BiGaO3 (C2/c) by r2SCAN => formation energy -1.64 eV per atom
RbLu(SO4)2 (P2/c), electrons by r2SCAN + spin-orbit coupling => maximum power factor per unit relaxation time (PF/τ) at 300 K 2.8 ×10¹⁰ W/(m K² s), maximum power factor per unit relaxation time (PF/τ) at 600 K 6.1 ×10¹⁰ W/(m K² s), maximum power factor per unit relaxation time (PF/τ) at 900 K 10 ×10¹⁰ W/(m K² s)
Sc4Sb2PSe (P4/mmm) by PET-OMat-S (machine-learned potential) => formation energy -1.18 eV per atom
bismuth telluride (C2/m) by r2SCAN+rVV10 => single-crystal elastic constant C46 6.4 GPa
RhZn4 (I4/m) by r2SCAN => single-crystal elastic constant C16 -18.3 GPa
MoGaOI4 (C2) by TASK => net magnetization 0.14 μB/atom
SrPd3O6 (Cmmm) by r2SCAN => average volume per atom 12.1 Å^3/atom
Y2ZrPd5Al2 (P4/mbm) by r2SCAN => width of the hyperbolic region 0.00 eV, average imaginary part of the interband relative permittivity (800–2500 nm) 32
HfZr2Ir2CuAl3 (Amm2) by r2SCAN => distance between the nearest copper and aluminum atoms 2.50 Å, distance between the nearest iridium and aluminum atoms 2.71 Å, distance between the nearest hafnium and iridium atoms 2.76 Å, distance between the nearest zirconium and iridium atoms 2.78 Å
Ti2NbPt3 (Imma) by r2SCAN => Nb magnetic moment -0.06 μB
Sr2CaWO6 (P21/c) by r2SCAN+rVV10 => calculated density 5.99 g/cm³, decomposition energy (negative if stable) -42 meV atom⁻¹, cohesive energy (E_coh) 6.27 eV per atom
Sr2ZnGe2O7 melilite (100) surface, terminated by half a layer of ZnO over O by r2SCAN => Δz of surface O (positive away from the slab center) -0.65 Å, Δz of surface Zn (positive away from the slab center) -0.67 Å